Calculated properties

* CuAlF6 in R-3, gap: HSE06, wavelength: 589, thickness: 500: r²SCAN+rVV10 with independent particles and HSE06's gap, at 589 nm refractive index at 589 nm, if that lies below the direct gap 1.72, birefringence at 589 nm, if that lies below the direct gap 0.027
* orthorhombic Ca$_{2}$BiO$_{2}$(AsO$_{4}$) in Cmc2$_{1}$, gap: own, wavelength: 589, thickness: 500: r²SCAN with independent particles and r²SCAN's gap, at 589 nm refractive index at 589 nm, if that lies below the direct gap 2.01, birefringence at 589 nm, if that lies below the direct gap 0.104
* Cd2Nb2O7 in Fd-3m, gap: HSE06, wavelength: 589, thickness: 500: r²SCAN with independent particles and HSE06's gap, at 589 nm refractive index at 589 nm, if that lies below the direct gap 2.36, birefringence at 589 nm, if that lies below the direct gap 0.000